Simulation summary

We ran dielectric-dependent PBE0 on amorphous Ti₀.₉Ga₀.₁O₁.₉₅/GaN (remark: a learned potential made the glass) and found that its calculated band gap of the dielectric is 4.771 eV.
When amorphous Hf₀.₆Ga₀.₄O₁.₈/GaN is calculated with dielectric-dependent PBE0 (remark: a learned potential made the glass), the calculated band gap of the dielectric is 5.774 eV.
We ran dielectric-dependent PBE0 on amorphous Al0.9Si0.1O1.55 on monolayer MoS2 (remark: a learned potential made the glass; this method failed its lab check) and found that its calculated band gap of the dielectric is 7.502 eV.
When amorphous Mg₀.₉Hf₀.₁O₀.₉₄N₀.₁/GaN is calculated with dielectric-dependent PBE0 (remark: a learned potential made the glass), the calculated band gap of the dielectric is 4.837 eV.